Computed values

According to r²SCAN, CuHfO₃ [Cc] has a density of 8.43 g/cm³, an energy above competing phases of 139 meV/atom and a cohesive energy of 6.21 eV/atom.